Calculated properties

## Y2SrSi3O10 (#2), antisite Sr on the Y sublattice, 2i Wyckoff site with reduced coordinates (0.36, 0.75, 0.99)
r²SCAN with HSE06 band edges results
remark: further charges may be stable
spectral width of the emission at room temperature (e⁻ capture, initial q = 0): 0.80 eV